crystal, symmetry, functional, remark, total magnetic moment per formula unit [μB]
Zr7Zn, C2, GGA-PBEsol, -, 0.00
V2Pt2Se5Te3, P3m1, DFT-LDA, another spin order may be lower, 2.75